Simulation summary

Q: What does DFT-PBEsol give for La3Ge2Si2 [C2/m] (compare: mixture)?
A: The GGA-PBEsol atomic volume is 24.01 Å3/atom and the E_form at the PBEsol level is -0.816 eV/atom.